First-principles data

r2SCAN meta-GGA predicts that CdBe2F6 in C2/c has a volume of the unit cell of 452.5 Å³ and a number of formula units Z of 4.
PET-OMat-S (machine-learned potential) gives NbIrCoNi in Pmmm a unit cell volume of 53.39 Å³ and a number of formula units Z of 1.
DFT (PBEsol) gives Ca2PdPt in Fm-3m a unit cell volume of 326.5 Å³ and a number of atoms in the cell of 16.
DFT (PBEsol) predicts that Mg4Ta2Pd3Pt3 in P4/mmm has a cell volume V (12 atoms) of 186.8 Å³.
r2SCAN meta-GGA predicts that CuMg2AlSe4 in I-42m has a cell volume (16 atoms) of 382.2 Å³.
r2SCAN meta-GGA predicts that CsFe4As4 in Cmmm has a unit cell volume of 473.6 Å³ and a number of atoms in the cell of 18.
PET-OMat-S (machine-learned potential) gives Ba3Hg3As2P in P-6 a unit cell volume (9 atoms) of 266.9 Å³ and a volume per atom of 29.66 Å³.
r2SCAN meta-GGA predicts that CaCdV2O7 in C2 has a unit cell volume of 316.2 Å³ and a number of formula units Z of 2.
r2SCAN meta-GGA predicts that NaBiTi2O6 in Pmm2 has a volume of the conventional unit cell (10 atoms) of 124.4 Å³.
r2SCAN meta-GGA predicts that Li4B3N3Se2 in R32 has a unit-cell volume (hexagonal axes) of 540.7 Å³ and a number of atoms in the cell of 36.
MACE-MPA-0 (machine-learned potential) predicts that BNbO4 in F-43m has a cell volume V of 446.5 Å³ and a number of atoms in the cell of 24.
r2SCAN+rVV10 predicts that Fe(OH)Cl2·H2O in P-1 has a conventional cell volume of 213.9 Å³, a number of atoms in the cell of 16 and a volume per atom of 13.37 Å³.
r2SCAN meta-GGA gives Hf5TaC4 in C2/m a volume of the conventional unit cell of 288.6 Å³ and a number of formula units Z of 2.
SCAN gives Y2CuAu in Fm-3m a unit cell volume of 346.3 Å³ and a number of formula units Z of 4.
r2SCAN meta-GGA predicts that Co4N in Pm-3m has a unit cell volume of 50.85 Å³ and a number of atoms in the cell of 5.
r2SCAN+rVV10 predicts that MnP-type MoAs has a unit cell volume (Z = 4) of 129.0 Å³ and a volume per atom of 16.12 Å³.